Calculated properties

formula  space group  system  method  result
monoclinic In<sub>4</sub>La<sub>5</sub>  C2/m  -  r2SCAN meta-GGA  In 5p electron count per atom (filled states) 2.2; centre of gravity of the occupied In 5p states with respect to the Fermi energy -1.25 eV
tetragonal AgAuPt<sub>2</sub>Zr<sub>8</sub>  I4/mmm  -0.8% biaxial strain parallel to (100)  DFT (PBEsol)  lowest optical phonon frequency at Γ (imaginary shown as negative) 39.55 cm-1
monoclinic Cl<sub>4</sub>F<sub>2</sub>TiTl<sub>2</sub>  C2/m  -  r²SCAN + SOC  energy separation of the spin-split valence bands 0.00 meV; valence-band spin-splitting strength α<sub>v</sub> 0.00 eV Å; conduction-band spin splitting 0.00 meV; CB spin-splitting coefficient α 0.00 eV Å
SrIr12B6  R-3m  -  r2SCAN meta-GGA  interband contribution to ε<sub>2</sub> at 3 eV 17; interband contribution to ε<sub>2</sub> at 5 eV 9.1